crystal & space group & functional & result \\
\hline
SbSeCl & P3m1, no. 156 & PET-OMat-S+D3(BJ) (machine-learned potential) & volume of the unit cell (Z = 1) 83.67 Å³ \\
Tb4HfAl15 & R-3m & r2SCAN & volume of the conventional unit cell (hexagonal axes, 60 atoms) 1120 Å³ \\